Calculated properties

1. K₃BaAc₂O₆ (potassium barium actinium oxide) (C2/m): DFT (r2SCAN) net magnetization 0.08 μ_B/atom
2. Bi₂NiO₆ (bismuth nickel oxide) (P4₂/mnm): r2SCAN+rVV10 bulk modulus B 163 GPa
3. Pd₅Si (palladium silicide) (Cm): DFT (r2SCAN) interband ε_2 at 3 eV 11, interband ε_2 at 5 eV 5.3
4. Ba₂LaRhO₆ (barium lanthanum rhodium oxide) (Fm3̄m): DFT (r2SCAN) relative change in magnetic moment per unit volumetric strain, (dM/M)/(dV/V) 0.09, bulk modulus B 133 GPa
5. B2 ZrRu (Pm3̄m): HSE06+D3 formation enthalpy -0.92 eV per atom; vs experiment: formation enthalpy = -150 kJ/mol (calorimetry)
6. GaAl₃As₄ (gallium aluminum arsenide) (P3m1), on the lattice of InAl3As4: DFT (r2SCAN) lowest optical phonon frequency at Γ (imaginary shown as negative) 58.10 1/cm
7. intermetallic Sc₂RuSn (P4/mmm): DFT (r2SCAN) bare conduction-electron plasma energy E_p 4.02 eV, lowest principal unscreened plasma frequency 3.82 eV, energy of the lowest-lying plasmon 13.19 eV, plasmonic quality factor −ε_1/ε_2 at 633 nm 0.04, total solar absorptance of an opaque surface 43 %, daylight transmittance of a 10 nm film 22 %
8. BeS (P63mc): DFT (r2SCAN) electron eff. mass (ab plane) 0.40 m₀, electron effective mass along c 1.7 m₀
9. Li₃PaPu₂Se₆ (lithium protactinium plutonium selenide) (C2/m): DFT (r2SCAN) Pa 6d orbital occupancy per atom 2.4, Pa 5f orbital occupancy per atom 1.8, centre of gravity of the occupied Pa 5f states with respect to the Fermi energy -1.37 eV, Pu 6d orbital occupancy per atom 1.9, Pu 5f orbital occupancy per atom 5.5, centre of gravity of the occupied Pu 5f states with respect to the Fermi energy -0.91 eV
10. Sc3Te4 (C2/m): hybrid DFT (HSE06) theoretical band gap E_g 0.00 eV
11. ScHf₂Co₄Si₄ (scandium hafnium cobalt silicide) (Immm): DFT (r2SCAN) net magnetization 0.12 T, spin polarisation at the Fermi level -4 %
12. ScCo₆Ge₄ (scandium cobalt germanide) (P6̄m2): DFT (r2SCAN) principal component of the electric field gradient at the scandium site -1.74 ×10²¹ V/m², EFG asymmetry (Sc) 0.09, modulus of the scandium nuclear quadrupole coupling e²Qq/h 9.27 MHz, highest zero-field quadrupole resonance frequency of the Sc nuclei 1.98 MHz
13. FrCdI3 (Pm-3m): hybrid DFT (HSE06) formation enthalpy -1.13 eV per atom
14. Zn₂SnSe₄ (zinc tin selenide) (I4̄2m): r2SCAN and r2SCAN+rVV10 (remark: signs depend on the cell's orientation) linear electro-optic coefficient r63 4.52 pm/V, linear electro-optic coefficient r41 4.28 pm/V
15. intermetallic Ti₂CuZn (Fm3̄m): DFT (r2SCAN) intraband plasma frequency 3.90 eV, rms Fermi velocity ⟨v_F²⟩^(1/2) 3.25 ×10⁵ m/s, ρ_0 × λ 11.7 ×10⁻¹⁶ Ω m², transport spin polarization P_t -32 %
16. Ca₃Cu₂Zn₂As₄ (calcium copper zinc arsenide) (P3̄m1), vacant Zn site (VZn): hybrid DFT (HSE06) (0/-) thermodynamic transition level above the valence band edge 0.00 eV, (0/-) thermodynamic transition level below the conduction band edge 0.67 eV, (-/2-) thermodynamic transition level above the valence band edge 0.04 eV, (-/2-) thermodynamic transition level below the conduction band edge 0.63 eV